Simulation summary

formula  space group  method  remark  highest-frequency Γ mode without LO–TO splitting [cm^-1]
ScWF6  Fm-3m  SevenNet-0 (machine-learned potential)  without LO-TO splitting  611